Computed values

Task: estimate the r²SCAN result for Au₄InSn₃ (P2/c).
Answer: nearest neighbours (Au–In) 2.84 Å and nearest neighbours (Au–Sn) 2.84 Å